Simulation summary

With DFT (PBE), we obtain for BaAl2Te4 (No. 125) a cell volume V (14 atoms) of 508.3 Å³.

Calculations on YFe5B2 (Immm) with r2SCAN meta-GGA yield a volume of the conventional unit cell of 188.3 Å³ and a number of formula units Z of 2.

With DFT (PBEsol), we obtain for Nb3CrN4 (No. 166) a unit cell volume (hexagonal axes) of 239.4 Å³ and a number of atoms in the cell of 24.

Calculations on SnGe4Se5 (No. 71) with PET-MAD-S 1.6 (machine-learned potential) yield a unit cell volume (20 atoms) of 468.8 Å³.

With PET-MAD-S 1.6 (machine-learned potential), we obtain for TaPd6Zn (P4/mmm) a cell volume V of 119.4 Å³ and a number of formula units Z of 1.

Calculations on GdAg12Cd5GaSn5Te12Se12 (No. 1) with r2SCAN+rVV10 yield a unit-cell volume of 1427 Å³ and a number of formula units Z of 1.

With DFT-LDA, we obtain for Sr2GaAl7 (No. 115) a unit-cell volume (10 atoms) of 211.0 Å³.

With r2SCAN meta-GGA, we obtain for HfZr2Sn4Sb2 (C2) a volume of the unit cell of 407.5 Å³, a number of atoms in the cell of 18 and a volume per atom of 22.64 Å³.

Calculations on coloradoite (HgTe) with r2SCAN meta-GGA yield a unit cell volume (Z = 4) of 284.7 Å³ and a volume per atom of 35.59 Å³.

Calculations on RaCaSe2 (No. 166) with SOGGA yield a unit-cell volume (hexagonal axes) of 373.8 Å³ and a number of atoms in the cell of 12.

Calculations on Cd5ZnSe2S2Te2 (No. 8) with rev-vdW-DF2 yield a unit-cell volume (24 atoms) of 706.6 Å³.

Calculations on Hf2Ti2In (No. 71) with HSE12 yield a unit cell volume of 201.5 Å³ and a number of atoms in the cell of 10.

With PET-OMat-S (machine-learned potential), we obtain for AlRhCu2Ni2 (No. 44) a conventional cell volume (Z = 2) of 148.3 Å³.

Calculations on ZrTa2Nb3 (No. 123) with r2SCAN meta-GGA yield a unit cell volume (6 atoms) of 112.9 Å³.

With rSCAN, we obtain for HgGaSbSe (No. 160) a cell volume V (hexagonal axes) of 350.8 Å³ and a number of atoms in the cell of 12.

With HISS+SOC, we obtain for TiIrAl (P-62m) a cell volume V of 133.5 Å³ and a number of atoms in the cell of 9.